We ran SCAN0 on RbN<sub>3</sub> (rubidium azide) [R-3m] and found that its cell volume per atom is 23.0 Å^3/atom. When FeNiTe [P-3m1] is calculated with rev-vdW-DF2, the cell volume per atom is 17.6 Å^3/atom.